Calculated properties

AgBa4N in P21/c / DFT (r2SCAN) / resistivity–mean free path product along the worst axis: 131 ×10⁻¹⁶ Ω m²
Sc4PtGa3 in Pmm2 / DFT (r2SCAN) / resistivity–mean free path product along the worst axis: 54.7 ×10⁻¹⁶ Ω m²
Rb4Au2BrCl in P2/m / r2SCAN+rVV10 / energy above the convex hull: 65 meV/atom / cohesion energy: 2.85 eV/atom / crystallographic density Dx: 4.54 g cm⁻³ / E_form (SOC): -1.097 eV/atom
In3Pt2Zr3 in P-62m / DFT (r2SCAN) / resistivity–mean free path product along the worst axis: 33.4 ×10⁻¹⁶ Ω m²